Compound; Space group; Theory; Result
ordered Cs1.5K0.5MnBr4; #164; HSE06; calculated direct band gap 4.85 eV
ordered Ba0.2Sr0.4Ca0.4; #127; r2SCAN; net magnetic moment μ 0.14 Bohr magnetons per atom
NpFe4Al8; #139; r2SCAN; "volume-normalized absorption cross section of a small nanosphere in water (400–700 nm) 13 μm²/μm³; volume-normalized absorption cross section of a small nanosphere in water (700–1350 nm) 4.1 μm²/μm³"
CuGaAl2O5; #47; r2SCAN; formation energy per atom -2.36 eV atom⁻¹
MnPtO3; R-3; MACE-MPA-0 (machine-learned potential); compression modulus 171 GPa
CrFe4Al3; #123; r2SCAN; "elastic stiffness C11 182 GPa; elastic stiffness C12 125 GPa; elastic stiffness C13 105 GPa; elastic stiffness C33 225 GPa; elastic stiffness C44 128 GPa; elastic stiffness C66 110 GPa"
Hf6CuSb2; #189; r2SCAN; "unsigned quadrupole coupling constant (QCC) of Sb 11.4 MHz; frequency of the uppermost Sb NQR line 3.41 MHz"
SrMgAu4Al2; #166; r2SCAN; "elastic stiffness C11 146 GPa; elastic stiffness C12 69.3 GPa; elastic stiffness C13 55.2 GPa; elastic stiffness C33 85.5 GPa; elastic stiffness C44 32.8 GPa; elastic stiffness C14 -13.4 GPa"